First-principles data

LiInGeS4 (I-4) by r2SCAN+rVV10 -> E_f -0.81 eV atom⁻¹